Calculated properties

Q: What does DFT-r2SCAN give for Sn4Se5S3 (Cm)?
A: The conventional cell volume (24 atoms) is 621.6 Å³.

Task: estimate the r2SCAN+SOC result for ThAu2 (P6/mmm).
Answer: unit cell volume 67.92 Å³ and number of formula units Z 1

Task: estimate the r2SCAN+rVV10 result for Rb₂CuVS₄ (C2).
Answer: unit cell volume 809.0 Å³, number of atoms in the cell 32 and volume per atom 25.28 Å³

Task: estimate the r2SCAN+rVV10 result for K₃BaI₄ (P6₃/mmc).
Answer: cell volume V 686.2 Å³ and number of formula units Z 2

Task: estimate the r2SCAN+rVV10 result for Ti₃S₄Se₂ (Cm).
Answer: unit cell volume (18 atoms) 364.5 Å³

Task: estimate the AM05 result for NaZrAsO5 (C2/c).
Answer: unit cell volume (Z = 4) 440.5 Å³ and volume per atom 13.76 Å³

Task: estimate the DFT-r2SCAN result for Ti₁₅FeC₁₅N (R3̄m).
Answer: volume of the unit cell (hexagonal axes, 96 atoms) 959.0 Å³

Q: What does DFT-r2SCAN give for MnFe₈Pt₂Pd (Amm2) (remark: not the ground state)?
A: The cell volume V (Z = 2) is 319.6 Å³ and the volume per atom is 13.32 Å³.

Task: estimate the DFT-r2SCAN result for Sc₄PtAu₂Zn (R3̄m).
Answer: cell volume V (hexagonal axes) 450.7 Å³ and number of formula units Z 3

Task: estimate the DFT-r2SCAN result for Mg3W5Ag2 (P4/mmm).
Answer: unit-cell volume (10 atoms) 165.8 Å³ and volume per atom 16.58 Å³

Task: estimate the r2SCAN+rVV10 result for CrIr₂O₇ (P1̄).
Answer: cell volume V (20 atoms) 203.2 Å³

Task: estimate the MACE-MPA-0+D3(BJ) (machine-learned potential) result for AgAuB₂O₄ (C2).
Answer: cell volume V (Z = 2) 206.3 Å³ and volume per atom 12.89 Å³

Task: estimate the DFT-PBEsol result for SiGe (P-3m1).
Answer: unit cell volume 169.8 Å³ and number of formula units Z 4

Task: estimate the PBE+U result for EuPdIn₄ (Cmcm).
Answer: unit cell volume 601.7 Å³ and number of atoms in the cell 24

Task: estimate the DFT-r2SCAN result for LiMnCr2O6 (R3).
Answer: volume of the conventional unit cell (hexagonal axes) 276.0 Å³ and number of atoms in the cell 30

Task: estimate the DFT-r2SCAN result for 6H-BaTcO3 (P63/mmc).
Answer: unit cell volume (Z = 6) 406.8 Å³

Q: What does DFT-PBE give for Si₄GeC₃ (P3m1)?
A: The unit cell volume is 108.8 Å³, the number of atoms in the cell is 8 and the volume per atom is 13.60 Å³.

Q: What does DFT-r2SCAN give for RbCo₂As₂ (I4/mmm)?
A: The volume of the conventional unit cell (Z = 2) is 201.8 Å³.

Task: estimate the DFT-r2SCAN result for Fe₆PdCuAl₈ (P4/mmm).
Answer: unit cell volume (Z = 1) 208.6 Å³

Task: estimate the DFT-r2SCAN result for V2O5 (P4/nmm).
Answer: conventional cell volume 179.5 Å³ and number of atoms in the cell 14

Task: estimate the MACE-MPA-0 (machine-learned potential) result for WRuIr₂O₈ (Cmmm).
Answer: volume of the unit cell (24 atoms) 271.7 Å³ and volume per atom 11.32 Å³

Task: estimate the DFT (LDA) result for Ca2MnO3 (Immm).
Answer: cell volume (12 atoms) 145.4 Å³

Task: estimate the SevenNet-0 (machine-learned potential) result for Ru₃RhSn₈ (P422).
Answer: unit cell volume 243.0 Å³, number of formula units Z 1 and volume per atom 20.25 Å³

Task: estimate the PBE+D3(BJ) result for Al3B5Sb8 (Pm).
Answer: conventional cell volume (16 atoms) 339.3 Å³

Task: estimate the DFT-PBEsol result for NbMoGa6 (P4/mmm).
Answer: volume of the unit cell (Z = 1) 120.9 Å³ and volume per atom 15.12 Å³

Task: estimate the DFT-r2SCAN result for Y4NiPbSb3 (Immm).
Answer: cell volume V (Z = 4) 987.8 Å³ and volume per atom 27.44 Å³

Q: What does DFT-PBE give for rutile WO₂ (P4₂/mnm)?
A: The cell volume V is 67.43 Å³, the number of atoms in the cell is 6 and the volume per atom is 11.24 Å³.

Q: What does r2SCAN+D3(BJ) give for V₃TeSe (Cmcm)?
A: The unit-cell volume (Z = 4) is 357.3 Å³.

Q: What does DFT-r2SCAN give for LaPtN (P42/mmc)?
A: The volume of the conventional unit cell (Z = 2) is 110.5 Å³.

Q: What does DFT-r2SCAN give for SrS₂ (C2/c)?
A: The cell volume (Z = 4) is 308.3 Å³.

Task: estimate the rigid-ion Morse (force field) result for MgCo₄O₅ (R3m).
Answer: cell volume (hexagonal axes, 30 atoms) 361.1 Å³

Task: estimate the DFT-r2SCAN result for epsilon-Au₃In.
Answer: volume of the conventional unit cell (Z = 2) 147.3 Å³